LaGa(BO₃)₂ (#148) (temperature: 300) was studied in r2SCAN, where its lattice thermal conductivity κ_L in the c direction at 300 K from the phonon BTE with the r2SCAN functional equals 3.32 W/m-K. Ag6Al5 (Cm) was studied in r2SCAN, where its D_calc equals 7.17 g/cc, its E_hull (compound itself excluded from the hull) equals 37 meV/atom, its atomisation energy per atom equals 3.21 eV per atom and its density of states at the Fermi energy equals 0.32 per eV per atom.